We ran PBEsol+U on FeN in F-43m and found that its electronic contribution to the dielectric constant is 15.8, its ε_ion is 6.16, its n is 3.97, its birefringence Δn is 0.000, its sub-bandgap reflectance is 0.357 and its αel is 4.44 Å³ per formula unit.
When monoclinic O4 Po1 Ti1 in Cc is calculated with r²SCANh, the electronic contribution to the dielectric constant is 6.57, the wavenumber of the lowest optical phonon at the Γ point is 18 cm^-1 and the maximum phonon frequency ω_max at Γ (with NAC) is 813 cm^-1.